Calculated properties

LDA (VWN) run on Sc5CoGa4 in P4/mmm, -2% biaxial strain in the (001) plane finished: computed band gap = 0.00 eV
SCAN+rVV10 run on ordered Mg₀.₇₅Zn₀.₂₅O in Pmmm, No. 47, P = 8 GPa finished: cell volume per atom = 8.9 Å3/atom